Computed values

DFT (PBEsol) gives In$_{2}$GaAl$_{2}$P$_{5}$ (R3m) a lowest zone-center optical phonon frequency (negative if imaginary) of 43.38 1/cm.

DFT (PBEsol) predicts that MgHgSe2 (Pmn21) has a lowest zone-center optical phonon frequency (negative if imaginary) of 22.22 1/cm.

DFT (PBEsol) predicts that CuBiOTe (P4/nmm) (uniaxial [100] strain of -0.75%) has a lowest zone-center optical phonon frequency (negative if imaginary) of 49.14 1/cm.

DFT (LDA) predicts that Hg$_{4}$CdSe$_{2}$Te$_{3}$ (Imm2) has a lowest zone-center optical phonon frequency (negative if imaginary) of 16.24 1/cm.

DFT (PBEsol) predicts that Mg$_{3}$ZnO$_{4}$ (Pmmm) (external pressure of 12 GPa) has a lowest zone-center optical phonon frequency (negative if imaginary) of 173.5 1/cm, a directionally averaged lattice thermal conductivity κ$_{L}$ at 300 K of 30.16 W/m·K and a Tr(κ$_{L}$)/3 at 300 K with zero isotopic mass variance of 31.83 W/m·K.

hybrid DFT (HSE06) gives PbMg$_{2}$ZnSe$_{4}$ (Pm) (lattice parameters set to PbCd$_{2}$ZnSe$_{4}$ values) a lowest zone-center optical phonon frequency (negative if imaginary) of 32.10 1/cm.

WC predicts that Y$_{2}$PtZn (P4/mmm) has a lowest zone-center optical phonon frequency (negative if imaginary) of 82.66 1/cm.

PET-MAD-S 1.6 (machine-learned potential) predicts that V$_{2}$AlC MAX phase (P6$_{3}$/mmc) (uniaxial [11-20] strain of -1%) has a lowest zone-center optical phonon frequency (negative if imaginary) of 106.5 1/cm.

DFT (PBEsol) gives Y$_{2}$RhNi (P4/mmm) a lowest zone-center optical phonon frequency (negative if imaginary) of 87.95 1/cm.

DFT (PBEsol) gives Ag2In2SeS3 (C2) (+1% biaxial strain in the (001) plane) a lowest zone-center optical phonon frequency (negative if imaginary) of 30.36 1/cm.

DFT (PBEsol) gives Al$_{3}$PAs$_{2}$ (Imm2) ((001) biaxial strain, ε = -1.5%) a lowest zone-center optical phonon frequency (negative if imaginary) of 88.40 1/cm, a directionally averaged lattice thermal conductivity κ$_{L}$ at 300 K of 44.01 W/m·K and a Tr(κ$_{L}$)/3 at 300 K with zero isotopic mass variance of 44.01 W/m·K.

MACE-MPA-0 (machine-learned potential) gives Mg5HgO6 (P4/mmm) a lowest zone-center optical phonon frequency (negative if imaginary) of -120.6 1/cm.